Eu$_{3}$SnI$_{8}$ (No. 166), 151Eu Mössbauer spectrum; r2SCAN+rVV10; ⟨δ⟩ relative to EuF$_{3}$: -13.2 mm/s